With DFT (r2SCAN), we obtain for AlBNP (#25) a lowest optical phonon at the zone centre (negative if imaginary) of 274.2 cm⁻¹.